{"formula": "Cu8Au", "sg": "I4/mmm", "xc": "r2SCAN meta-GGA", "unit-cell volume (18 atoms) [Å³]": 218.9, "volume per atom [Å³]": 12.16}